Simulation summary

SrMg₂Sb₂ (P3̄m1, #164), ion: Mg, by: vacancy, directions: 1 | a search for hops corrected in HSE06 (with a learned potential, which alone relaxed some or all structures) | migration barrier for Mg by vacancies along the easiest path, by HSE06: 0.65 eV